{"compound": "MgHgSe₂", "space_group": "R3m, no. 160", "method": "revTPSS", "conventional cell volume (hexagonal axes) [Å³]": 338.3, "number of atoms in the cell": 12}
{"compound": "MgTiMoO6", "space_group": "P21212", "method": "r2SCANh", "conventional cell volume (Z = 4) [Å³]": 386.6}
{"compound": "MgCdS₂", "space_group": "Pmn2₁, no. 31", "method": "PET-OMat-S (machine-learned potential)", "conventional cell volume [Å³]": 196.6, "number of formula units Z": 2}
{"compound": "GeSi₃", "space_group": "P3m1, no. 156", "method": "PBEsol", "conventional cell volume [Å³]": 82.97, "number of formula units Z": 1}
{"compound": "LaPaO₄", "space_group": "Fd-3m, no. 227", "method": "r2SCAN", "conventional cell volume [Å³]": 1356, "number of formula units Z": 16}
{"compound": "Cr2Sn", "space_group": "I4/mmm", "method": "mBEEF", "conventional cell volume [Å³]": 83.61, "number of atoms in the cell": 6}
{"compound": "Y₁₂ScC₇", "space_group": "R-3, no. 148", "method": "r2SCAN", "conventional cell volume (hexagonal axes, 60 atoms) [Å³]": 1301, "volume per atom [Å³]": 21.68}
{"compound": "LaMn₃AlN₄", "space_group": "P-1, no. 2", "method": "r2SCAN", "conventional cell volume [Å³]": 220.3, "number of atoms in the cell": 18}